{"compound": "monoclinic NiRu₃As₄", "space_group": "Pm, #6", "method": "DFT (r2SCAN)", "interband ε2 (3 eV)": 16, "interband ε2 (5 eV)": 15}